Calculated properties

crystal, symmetry, method, conventional cell volume [Å³], number of formula units Z
Ti2N2O, Cmc21, DFT-PBEsol, 325.4, 4